DFT results

K₂YBiS₄ (P2/m, No. 10), +0.75% uniaxial deformation along [100] | HSE06 | maximum first-shell bond length around yttrium 2.773 angstrom | average lateral strain -0.191 %